Simulation summary

Crystal  Space group  System  Method  Result
Ca2PtPd  Fm-3m  (110) surface, 4.9 Å film  BEEF-vdW  near-Fermi-level density of states (DOS, window half-width ≈ 0.2 eV) 0.412 states/eV per atom
TiAgZn2  Fm-3m, No. 225  -  PBEsol+SOC  lowest q = 0 optical phonon frequency ν_opt (minus sign if imaginary) 150.4 cm-1